Crystal, Space group, Method, Length of lattice vector a [Å], Unit cell dimension c [Å], Mass density [g/cm³], Mean nearest-neighbour distance [Å], avg. distance from Ca to its 14 NNs [Å]
La2Mg3Ca, "P4/mmm, #123", r²SCAN, 3.992, 11.88, 3.426, 3.436, 3.682